DFT results

[PET-OMat-S (machine-learned potential)] cubic Bi1 Mn1 O3 in Pm3̄m: unit cell volume = 60.39 Å³, number of formula units Z = 1
[r²SCAN] tetragonal Rh5 Zn1 in P4/mmm: unit cell volume (Z = 1) = 81.82 Å³, volume per atom = 13.64 Å³
[r²SCAN] orthorhombic As1 Co1 S1 in Pmn2₁: unit cell volume (6 atoms) = 88.14 Å³, volume per atom = 14.69 Å³
[mBEEF] cubic Hf1 Ir1 Ru1 Tl1 in F4̄3m: unit cell volume (16 atoms) = 265.5 Å³
[PET-OMat-S (machine-learned potential)] Hf2Cu2SnSiAs2 in P-4m2: unit cell volume = 137.6 Å³, number of atoms in the cell = 8, volume per atom = 17.21 Å³
[GGA-PBEsol] perovskite LaYO₃: unit cell volume (Z = 4) = 298.7 Å³
[r²SCAN] cubic Ba1 N4 Ti2 Zn1 in P2₁3: unit cell volume (32 atoms) = 469.1 Å³
[GGA-PBEsol] trigonal Co1 Cu1 Mo2 in P3m1: unit cell volume = 53.41 Å³, number of atoms in the cell = 4, volume per atom = 13.35 Å³
[r2SCAN+rVV10] orthorhombic Au1 Cl2 Fr3 in Immm: unit cell volume = 540.1 Å³, number of atoms in the cell = 12
[LDA] tetragonal La1 O1 Te1 in P4/nmm: unit cell volume = 131.3 Å³, number of atoms in the cell = 6
[r²SCAN] Cu15TaNb4S20 in P-4: unit cell volume (40 atoms) = 824.0 Å³
[r²SCAN] B1 LiCl: unit cell volume (8 atoms) = 134.3 Å³
[r2SCAN+D3] CaCu5-type LaNi5 in P6/mmm: unit cell volume (6 atoms) = 82.50 Å³
[r²SCAN] hexagonal Al12 Ir7 La2 in P6̄: unit cell volume (Z = 1) = 346.7 Å³, volume per atom = 16.51 Å³
[r2SCANh] triclinic Ag1 B16 Bi8 O48 Sc7 in P1̄: unit cell volume (Z = 1) = 910.4 Å³
[rSCAN] cubic Al1 Mg1 in Pm3̄m: unit cell volume = 37.99 Å³, number of formula units Z = 1
[r²SCAN] cubic Be4 Pd1 Zn1 in F4̄3m: unit cell volume = 232.8 Å³, number of atoms in the cell = 24
[PET-OMat-S (machine-learned potential)] trigonal ordered GaP₀.₅As₀.₅ in P3m1: unit cell volume (12 atoms) = 267.6 Å³
[GGA-PBEsol] ferruccite (NaBF4) in Cmcm: unit cell volume (24 atoms) = 288.0 Å³
[OFR2] tetragonal C1 Hf1 In1 Sc2 in P4/mmm: unit cell volume (5 atoms) = 90.88 Å³, volume per atom = 18.18 Å³
[GGA-PBEsol] orthorhombic H4 Pd1 Sr1 in Immm: unit cell volume = 142.0 Å³, number of formula units Z = 2
[r²SCAN] tetragonal Br1 Cl5 Cs2 Ni1 in I4mm: unit cell volume = 543.7 Å³, number of atoms in the cell = 18
[WC] LiPtIn2 in Fm-3m: unit cell volume = 278.1 Å³, number of atoms in the cell = 16
[r²SCAN] orthorhombic Ba3 O9 Ti2 Zr1 in Amm2: unit cell volume = 404.3 Å³, number of atoms in the cell = 30, volume per atom = 13.48 Å³